DFT results

Q: What does r²SCAN+rVV10 give for CmIBr2 (space group #12)?
A: The magnitude of the Br quadrupole coupling constant is 63.9 MHz and the maximum bromine nuclear quadrupole resonance (NQR) frequency is 32.3 MHz.

Q: What does r²SCAN shifted to the HSE06 gap give for LiBa3IrO6 (space group #15)?
A: The refractive index in the long-wavelength limit is 2.24, the clamped-ion dielectric permittivity ε(∞) is 5.04, the RI at 589 nm is 2.22, the optical birefringence (λ → ∞) is 0.092, the Δn(589 nm) is 0.677 and the optical absorption edge at 1 μm⁻¹ (direct transitions only) is 1.69 eV.

Task: estimate the r²SCAN+rVV10 result for RbLiOsBr6 (space group #149).
Answer: shortest Os–Br distance 2.49 Å, shortest Li–Br distance 2.66 Å and shortest Rb–Br distance 3.38 Å

Task: estimate the r²SCAN result for Y2Sc2Si2O (space group #139) (remark: metallic, and in good metals electrons carry most of the heat).
Answer: ratio of bulk to shear moduli (K/G) 1.50, longitudinal speed of sound 6.76 km s⁻¹, shear sound velocity 4.02 km s⁻¹, mean acoustic wave velocity 4.45 km s⁻¹, TD 492 K and minimum lattice thermal conductivity 1.1 W m⁻¹ K⁻¹

Q: What does r²SCAN give for CoRh3 (space group P63/mmc)?
A: The Co 3d orbital occupancy per atom is 7.6, the centroid of the occupied Co 3d PDOS (EF = 0) is -2.93 eV, the Rh 4d orbital occupancy per atom is 8.2 and the centroid of the occupied Rh 4d PDOS (EF = 0) is -3.06 eV.

Task: estimate the rVV10 result for a copper-on-tin substitution (Cu_Sn) in 4H-tin disulfide (space group #186) (1 in every 8 substituted) (remark: doubtful: the moment doesn't fit the electron count, so bands are partly filled on this k-mesh).
Answer: total spin moment ms of the cell 0.814 μ_B and highest spin magnetic moment among all atomic sites 0.169 μ_B

Task: estimate the r²SCAN+U result for CsFeOsO6 (space group #149).
Answer: E_hull 124 meV/atom, ρ_calc 5.05 g/cm3 and formation energy with SOC -1.388 eV atom⁻¹

Q: What does r²SCAN give for 121Sb Mössbauer spectroscopy of Y2Sc2CSb2 (space group #139)?
A: The Sb IS vs. InSb is 1.92 mm/s, the nuclear quadrupole coupling constant of antimony is 0.13 mm/s, the electric field gradient (EFG) Vzz at antimony nuclei is -0.29 ×10²¹ V/m² and the EFG asymmetry parameter η at the Sb site is 0.00.